DFT results

Cu3BiSe4 (space group Pmn21) by OFR2 (remark: doubtful: it includes the strain energy of another functional's geometry) -> heat of formation -0.19 eV per atom
CuInNi$_{2}$ (space group P4/mmm) by SCAN -> heat of formation -0.04 eV per atom
AmAgZnP2 (space group P3m1) by DFT-r2SCAN -> heat of formation -0.67 eV per atom
BiInSe$_{2}$ (space group R3m), R3m order with 55% unlike pairs by DFT-HSE06 (remark: doubtful: it includes the strain energy of another functional's geometry) -> heat of formation -0.34 eV per atom
Ba$_{2}$Bi$_{5}$In$_{3}$ (space group Ibam) by r2SCAN+rVV10 -> heat of formation -0.43 eV per atom
Al$_{4}$GaGeMn$_{2}$ (space group P$\bar{3}$m1), 2 + 2 superlattice by DFT-r2SCAN (remark: doubtful) -> heat of formation -0.08 eV per atom
Ba$_{2}$BiInO$_{6}$ (space group R$\bar{3}$) by MACE-MPA-0 (machine-learned potential) -> heat of formation -2.04 eV per atom
Ba$_{4}$S (space group Pm$\bar{3}$m) by r2SCAN+rVV10 -> heat of formation -0.87 eV per atom